compound & symmetry & theory & N(E$_{F}$) [per eV per atom] \\
\hline
La6GeS4 & Cmcm & r2SCAN+rVV10 & 0.66 \\
BaLa5Ag6 & Cmmm & r2SCAN & 0.78 \\
Ni2Ir & Immm & r2SCAN & 0.84 \\
Ni$_{3}$AgO$_{2}$F$_{6}$ & P$\bar{3}$m1, trigonal & r2SCAN+U & 0.22 \\
LaMgPt2Zn2 & P-3m1 & r2SCAN & 0.30 \\
Sc4Pd2Pt & R-3m & r2SCAN & 0.61 \\
Fe$_{12}$La & I4/mmm, tetragonal & r2SCAN & 0.65 \\
Sn$_{3}$Bi$_{2}$Te$_{6}$ & R3m, rhombohedral & r2SCAN+rVV10 & 0.10 \\
SrPd3Rh4O12 & Im-3 & r2SCAN & 0.56 \\
MnFeGa & Pnma & r2SCAN & 0.40 \\
GaCuY$_{2}$ & P4/mmm, tetragonal & r2SCAN & 0.71 \\
Ga$_{5}$Ni$_{3}$Ba$_{2}$ & Ibam, orthorhombic & r2SCAN & 0.55 \\